Calculated properties

Calculations on Pb2CoPoO6 (P-1) with r²SCAN+U yield an electron effective mass m* of 1.40 m₀.
Calculations on C18H18Cl2N2O2 (P-1) (-1% biaxial strain in the (010) plane) with rVV10 (remark: doubtful) yield an electron effective mass m* of 2.52 m₀.
Calculations on Pd2HfS6 (P-3m1) with r²SCAN+rVV10, without spin-orbit coupling, over all directions yield an electron effective mass m* of 0.64 m₀.
With DFT-PBEsol, we obtain for LuSbO4 (I41/a) an electron effective mass m* of 0.33 m₀.
Calculations on potassium aluminum molybdate (P-3m1) with DFT (r2SCAN) yield an electron effective mass m* of 6.50 m₀.
Calculations on InGa4NAs4 (R3m) with HISS (remark: doubtful: the gap is so narrow that the bands may be inverted) yield an electron effective mass m* of 0.05 m₀.
Calculations on Na2TeF6 (P-31m) with TASK yield an electron effective mass m* of 1.79 m₀.
With DFT (r2SCAN), we obtain for Ruddlesden–Popper KLaTiO4 an electron effective mass m* of 0.91 m₀.
Calculations on InPSeS3 (P1) with r²SCAN+rVV10 yield an electron effective mass m* of 1.10 m₀.
Calculations on MgAlBF8 (Cm) with vdW-DF2 yield an electron effective mass m* of 0.61 m₀.
Calculations on Bi11Co2O20 (P1) with r²SCAN+U yield an electron effective mass m* of 7.50 m₀.
Calculations on Li4SnRuO6 (C2) with DFT (r2SCAN) yield an electron effective mass m* of 5.20 m₀.